## AuCuBi$_2$O$_2$Se$_2$ (space group P-4m2)
PBEsol results
volume of the unit cell (Z = 1): 142.0 Å³
volume per atom: 17.75 Å³

## dolomite CaMg(CO$_3$)$_2$ (space group R-3)
vdW-DF2 results
conventional cell volume (hexagonal axes): 335.4 Å³
number of formula units Z: 3
volume per atom: 11.18 Å³

## zinc-blende HgSe
PET-OMAD-S+D3(BJ) (machine-learned potential) results
volume of the unit cell: 223.2 Å³
number of atoms in the cell: 8

## Ca$_3$PdAl$_3$Ge$_2$ (space group P-62m)
r2SCAN results
volume of the unit cell (Z = 1): 183.4 Å³

## NbSi$_2$C$_3$ (space group P6$_3$mc)
HSE06 results
unit cell volume: 138.4 Å³
number of formula units Z: 2

## MgCdCuInSe$_4$ (space group Cm)
SG4 results
volume of the conventional unit cell (Z = 2): 408.8 Å³

## KYTe2 (space group R-3m)
r2SCAN+rVV10 results
unit cell volume (hexagonal axes): 419.5 Å³
number of formula units Z: 3

## Ba$_2$SnTiO$_6$ (space group Amm2)
PBE results
unit cell volume (20 atoms): 283.7 Å³
volume per atom: 14.18 Å³

## L12 Pd$_3$Fe
revPBE results
volume of the unit cell: 60.02 Å³
number of atoms in the cell: 4

## Sc$_5$Ga$_3$O$_{12}$ (space group R3)
PBE results
unit cell volume (hexagonal axes, Z = 3): 672.2 Å³

## TiO(OH) (space group Pmn2$_1$)
r2SCAN+U results
unit cell volume: 70.80 Å³
number of atoms in the cell: 8

## rock-salt BaSe (space group Fm-3m)
rSCAN results
unit cell volume: 295.3 Å³
number of formula units Z: 4
volume per atom: 36.92 Å³

## Ca$_2$Zn$_3$Al$_6$ (space group P-62m)
r2SCAN results
cell volume (Z = 1): 215.8 Å³
volume per atom: 19.62 Å³

## AlBP$_2$ (space group R3m)
LDA results
conventional cell volume (hexagonal axes, 12 atoms): 186.5 Å³
volume per atom: 15.54 Å³

## PtPdNi2Ge4 (space group Pm)
LDA results
volume of the unit cell (Z = 1): 115.4 Å³
volume per atom: 14.43 Å³

## Zn$_2$CdHg$_4$STe$_6$ (space group Cm)
PET-MAD-S 1.6 (machine-learned potential) results
unit cell volume (28 atoms): 888.0 Å³
volume per atom: 31.71 Å³

## Au2HfAl (space group Fm-3m)
SCAN results
unit cell volume (16 atoms): 275.7 Å³

## AlP (space group Cmc2$_1$)
r2SCAN results
unit cell volume (Z = 20): 886.8 Å³
volume per atom: 22.17 Å³

## GdSbO$_4$ (space group P2/c)
HSE06 results
unit-cell volume (Z = 2): 155.6 Å³

## Pb$_4$Os$_6$O$_{19}$ (space group I23)
r2SCAN results
unit-cell volume: 781.3 Å³
number of atoms in the cell: 58

## ScInAl$_2$O$_6$ (space group P-3m1)
r2SCAN results
volume of the unit cell: 105.9 Å³
number of atoms in the cell: 10
volume per atom: 10.59 Å³

## HfSiO$_4$ (space group Pmc2$_1$)
PBE results
unit-cell volume (Z = 2): 209.6 Å³
volume per atom: 17.46 Å³

## MnFe$_3$Al$_4$ (space group I4/mmm)
r2SCAN results
volume of the unit cell: 205.3 Å³
number of formula units Z: 2

## ZrSiO4 (space group C2)
MACE-MPA-0 (machine-learned potential) results
volume of the conventional unit cell: 575.5 Å³
number of formula units Z: 4